Calculated properties

## BaNb(PO4)2 (C2/m)
r²SCAN and HSE06 results
highest longitudinal-optic (LO) polar mode frequency: 1186 cm⁻¹

## Sr3FeScO6 (R-3c)
r²SCAN+U and HSE06 results
highest longitudinal-optic (LO) polar mode frequency: 611 cm⁻¹

## BaSr5Te6 (C2/m)
r²SCAN and r²SCAN+rVV10 results
highest longitudinal-optic (LO) polar mode frequency: 164 cm⁻¹

## K2InCl5·H2O (Pnma)
r2SCAN meta-GGA results
remark: has imaginary modes
highest longitudinal-optic (LO) polar mode frequency: 3498 cm⁻¹

## Ca3NiMnO6 (R-3c)
r²SCAN+U and HSE06 results
highest longitudinal-optic (LO) polar mode frequency: 690 cm⁻¹

## NaO3 (Imm2)
r²SCAN and HSE06 results
highest longitudinal-optic (LO) polar mode frequency: 1101 cm⁻¹

## BiCuSe2 (Pnma)
r²SCAN and r²SCAN+rVV10 results
highest longitudinal-optic (LO) polar mode frequency: 210 cm⁻¹

## Y2CrO6 (I-42m)
r2SCAN meta-GGA results
highest longitudinal-optic (LO) polar mode frequency: 1049 cm⁻¹

## Ag2CuMgF6 (P21/c)
r²SCAN and HSE06 results
highest longitudinal-optic (LO) polar mode frequency: 581 cm⁻¹

## C12H12Br2CdN2O2 (P-1)
r²SCAN and r²SCAN+rVV10 results
highest longitudinal-optic (LO) polar mode frequency: 3199 cm⁻¹

## CdZnSi2As4 (I-4)
r2SCAN meta-GGA results
highest longitudinal-optic (LO) polar mode frequency: 402 cm⁻¹

## Ca2CuF8 (C2/m)
r²SCAN and HSE06 results
highest longitudinal-optic (LO) polar mode frequency: 721 cm⁻¹

## Sr3YRhO6 (R-3c)
r2SCAN meta-GGA results
highest longitudinal-optic (LO) polar mode frequency: 600 cm⁻¹

## GeVO4 (Cmmm)
PBEsol+U results
highest longitudinal-optic (LO) polar mode frequency: 793 cm⁻¹